First-principles data

Ca3Au2Ga4 (C2/m), (20-1) surface, ending in Au over Ca
functional: r2SCAN
workfunction: 3.69 eV

orthorhombic InLa$_{2}$N (Cmcm), (150) surface plane
functional: r2SCAN
workfunction: 2.87 eV

monoclinic Ge$_{2}$Pd$_{8}$Si (C2/m), (201) surface plane
functional: r2SCAN
workfunction: 4.60 eV

monoclinic C$_{3}$Ta$_{4}$ (C2/m), (31$\bar{1}$) surface plane
functional: r2SCAN
workfunction: 3.69 eV

trigonal CsI$_{2}$Rb$_{2}$ (P$\bar{3}$m1), (01$\bar{1}$2) surface plane
functional: r2SCAN+rVV10
workfunction: 1.93 eV

orthorhombic Ga$_{9}$Lu$_{3}$Pd$_{2}$ (Immm), (001) surface plane
functional: PBEsol
workfunction: 3.76 eV

hexagonal Ga$_{2}$Np (P6/mmm), (0001) surface plane, top layer Np, then 2 Ga
functional: r2SCAN
workfunction: 3.22 eV

trigonal CNb$_{2}$ (P$\bar{3}$m1), (11$\bar{2}$0) surface plane, 7.8 Å thin film
functional: r2SCAN
workfunction: 3.32 eV

HfMnSb2 (P-3m1), (01-11) surface, ending in half a plane of Mn over Sb
functional: r2SCAN
workfunction: 4.63 eV

tetragonal InIr$_{4}$Sc$_{5}$ (P4/mmm), (110) surface plane, 8.8 Å thin film
functional: r2SCAN
workfunction: 3.97 eV